Computed values

CuSnH2F8 in P-1 by r2SCAN+rVV10 -> nearest neighbours (H–F) 1.01 Å, nearest neighbours (Cu–F) 1.88 Å, nearest neighbours (Sn–F) 1.90 Å